First-principles data

* ScCo2NiC [P4/mmm]: DFT-PBEsol unit-cell volume (5 atoms) 54.14 Å³
* CaGe2 [P63mc]: DFT-r2SCAN unit-cell volume 140.7 Å³, number of atoms in the cell 6, volume per atom 23.45 Å³
* KNaTa2S6 [Cm]: DFT-PBEsol unit-cell volume (20 atoms) 443.9 Å³, volume per atom 22.19 Å³
* α-zinc silicate: BEEF-vdW unit-cell volume (hexagonal axes) 1638 Å³, number of formula units Z 18
* NaLiCu2Se2 [P4mm]: MACE-MPA-0 (machine-learned potential) unit-cell volume 110.4 Å³, number of formula units Z 1
* HfNbSe3Te [Pm]: r2SCAN+rVV10 unit-cell volume (Z = 2) 296.5 Å³
* Sr2RuPdZn [Imm2]: SOGGA11 unit-cell volume 251.6 Å³, number of atoms in the cell 10
* Pr2MnTiO6 [P21/c]: r2SCAN+U unit-cell volume 252.6 Å³, number of atoms in the cell 20, volume per atom 12.63 Å³
* CdHg3Te4 [P-4m2]: PBEsol+D3(BJ) unit-cell volume 265.4 Å³, number of atoms in the cell 8
* Hf2ZrSnSe8 [C2/m]: vdW-DF-cx unit-cell volume 622.6 Å³, number of atoms in the cell 24
* WNbCN [R3m]: DFT-PBE unit-cell volume (hexagonal axes, Z = 3) 131.0 Å³, volume per atom 10.91 Å³
* InSbCl6 [C2/m]: DFT-PBEsol unit-cell volume 464.5 Å³, number of formula units Z 2
* SnGe2N4 [P21/m]: DFT-PBEsol unit-cell volume 192.3 Å³, number of atoms in the cell 14, volume per atom 13.74 Å³
* In3GaSeS5 [P3m1]: DFT-r2SCAN unit-cell volume 236.5 Å³, number of formula units Z 1
* Rb2Pd3S4 [Fddd]: DFT-HSE06 unit-cell volume (72 atoms) 1836 Å³
* Sc3Si [P42/n]: DFT-r2SCAN unit-cell volume (32 atoms) 689.9 Å³